Simulation summary

- Cu3Au-type Ni3Sn, Y_Sn, 1 in 8: r²SCAN density of states within about 0.4 eV of the Fermi level 0.803 states/eV per atom
- Al2InP3 in P6_322, no. 182, -1.2% biaxial strain in the (10-10) plane: HSE06 density of states within about 0.4 eV of the Fermi level 0.230 states/eV per atom, energy relative to the unstrained cell 2.876 meV/atom, mean in-plane stress, positive in tension -2.310 GPa
- TaIrSi in Pnma, no. 62: r²SCAN+D3(BJ)-ATM density of states within about 0.4 eV of the Fermi level 0.266 states/eV per atom
- LiScPdGe in P-43m, -1.5% biaxial strain in the (111) plane: AM05 density of states within about 0.4 eV of the Fermi level 0.468 states/eV per atom
- Sr2AuGa4Ge3 in P-4m2, no. 115: PBEsol+D3(BJ) density of states within about 0.4 eV of the Fermi level 0.314 states/eV per atom
- ordered Hf1.5Ti1.5Au in Pmmm, no. 47, 1 + 1 superlattice: LDA density of states within about 0.4 eV of the Fermi level 0.962 states/eV per atom
- La12Y3In in P4/mmm, no. 123, Vac_La^{×} (site 3 of 5), 32-atom cell: r²SCAN+D3(BJ) (remark: doubtful: the cells may differ in a second way, such as a distortion that only some of them made, so their differences needn't come from the stated change) density of states within about 0.4 eV of the Fermi level 1.273 states/eV per atom
- Pd2Ge in P31m, no. 157, Sn_Pd (11-fold site), 1 in 18: HSE06 density of states within about 0.4 eV of the Fermi level 0.185 states/eV per atom
- LaNi2Si2N in P4/mmm, no. 123: r²SCAN density of states within about 0.4 eV of the Fermi level 0.383 states/eV per atom
- SrRh2SiGe in Cmme, no. 67, Sb_Si, 1 in 6: r²SCAN+SOC density of states within about 0.4 eV of the Fermi level 0.514 states/eV per atom
- Cr4ZrSe8 in P-3m1, no. 164, +2.25% biaxial strain in the (0001) plane, other dimensions held: PBEsol density of states within about 0.4 eV of the Fermi level 0.420 states/eV per atom, spin polarisation near the Fermi level 60.42 %, largest spin moment on one atom 2.816 μB, energy relative to the unstrained cell 8.495 meV/atom, mean in-plane stress, positive in tension 3.043 GPa
- HfTaS2Se2 in P2/m, no. 10: MS0 density of states within about 0.4 eV of the Fermi level 0.375 states/eV per atom
- Ti2ZnN in P6_3/mmc, no. 194: PBEsol density of states within about 0.4 eV of the Fermi level 0.541 states/eV per atom
- WMo4Si3 in I4/mcm: r²SCAN density of states within about 0.4 eV of the Fermi level 0.615 states/eV per atom
- Ta6PtSn in Pm-3, no. 200: PBEsol density of states within about 0.4 eV of the Fermi level 1.099 states/eV per atom
- Ti6SnPb in F4_132, no. 210, 2 + 2 superlattice: HSE03 density of states within about 0.4 eV of the Fermi level 1.047 states/eV per atom
- YPt2Ni3 in P6/mmm: r²SCAN density of states within about 0.4 eV of the Fermi level 0.786 states/eV per atom
- PuIr3B2 in P6/mmm, no. 191: LDA density of states within about 0.4 eV of the Fermi level 1.099 states/eV per atom, spin polarisation near the Fermi level 77.74 %, largest spin moment on one atom 5.099 μB
- Ba2MgAg2 in P4/mbm, no. 127, Al_Mg, 1 in 6: HSE06 density of states within about 0.4 eV of the Fermi level 0.603 states/eV per atom
- PtPd3 in I4/mmm, no. 139, C_i^{×}, 32-atom cell: r²SCAN density of states within about 0.4 eV of the Fermi level 1.436 states/eV per atom
- Mg3Au2In4 in C2/m, no. 12: MS1 density of states within about 0.4 eV of the Fermi level 0.310 states/eV per atom
- Ni12Ag3Sn in P4/mmm, no. 123: r²SCAN density of states within about 0.4 eV of the Fermi level 1.032 states/eV per atom, spin polarisation near the Fermi level -61.99 %, largest spin moment on one atom 0.637 μB
- Mo6GaSi in Pm-3, no. 200, As_Si, 1 in 4: N12 density of states within about 0.4 eV of the Fermi level 0.496 states/eV per atom
- TiRhCu4 in F-43m, no. 216: optB88-vdW (remark: doubtful: the average over energy may be far from the value at the Fermi level itself, and can even change the other way) density of states within about 0.4 eV of the Fermi level 0.651 states/eV per atom
- RuPt in P4/nmm, no. 129, Vac_Ru^{×}, 36-atom cell: HSE12 density of states within about 0.4 eV of the Fermi level 0.657 states/eV per atom
- Ti5In2Bi in I4/mmm, Cd substituting for In, 1 in 8: HSE06 density of states within about 0.4 eV of the Fermi level 0.621 states/eV per atom
- C18H10Cl2Sb2O4 in P21/c: optB86b-vdW density of states within about 0.4 eV of the Fermi level 0.059 states/eV per atom
- Nb5Ir7 in Pmm2: LDA density of states within about 0.4 eV of the Fermi level 0.829 states/eV per atom
- Ag3Ga2BiSe6 in C2/m: r²SCAN density of states within about 0.4 eV of the Fermi level 0.102 states/eV per atom
- MgRh2 in Fd-3m, no. 227: v2-sregTM density of states within about 0.4 eV of the Fermi level 0.983 states/eV per atom
- BaSrZn6In in P-3m1, no. 164, P-3m1 order with 100% unlike pairs: HSE06 density of states within about 0.4 eV of the Fermi level 0.407 states/eV per atom
- Sr5CaZn6 in C2/m, no. 12, Hf_Sr (site 3 of 3), 1 in 15: HSE06 density of states within about 0.4 eV of the Fermi level 0.630 states/eV per atom